Simulation summary

We ran GGA-PBEsol on HfTi3Ir4 (Imm2) and found that its longitudinal wave velocity of the polycrystalline aggregate is 4.752 km/s, its transverse acoustic velocity vT in polycrystalline form is 2.244 km/s and its elastic Debye temperature θD is 303.5 K.
We ran PET-OMat-S (machine-learned potential) on ZrCuGa (F-43m) and found that its longitudinal wave velocity of the polycrystalline aggregate is 5.229 km/s, its transverse acoustic velocity vT in polycrystalline form is 2.928 km/s and its elastic Debye temperature θD is 370.8 K.
We ran GGA-PBEsol on Al2Sn2SeS3 (Fmm2) and found that its longitudinal wave velocity of the polycrystalline aggregate is 3.980 km/s, its transverse acoustic velocity vT in polycrystalline form is 2.058 km/s and its elastic Debye temperature θD is 239.3 K.
When TiCu3S4 (P-43m) is calculated with MACE-MPA-0 (machine-learned potential), the longitudinal wave velocity of the polycrystalline aggregate is 4.190 km/s, the transverse acoustic velocity vT in polycrystalline form is 2.491 km/s and the elastic Debye temperature θD is 299.5 K.
When InGaAlSb3 (C2221) is calculated with GGA-PBEsol, the longitudinal wave velocity of the polycrystalline aggregate is 4.027 km/s, the transverse acoustic velocity vT in polycrystalline form is 2.259 km/s and the elastic Debye temperature θD is 239.3 K.
We ran r²SCAN on LuInP2O8 (I-4m2) and found that its longitudinal wave velocity of the polycrystalline aggregate is 6.641 km/s, its transverse acoustic velocity vT in polycrystalline form is 3.528 km/s and its elastic Debye temperature θD is 523.6 K.
When LiHfPtIn (F-43m) is calculated with MACE-MPA-0 (machine-learned potential), the longitudinal wave velocity of the polycrystalline aggregate is 4.348 km/s, the transverse acoustic velocity vT in polycrystalline form is 2.330 km/s and the elastic Debye temperature θD is 301.0 K.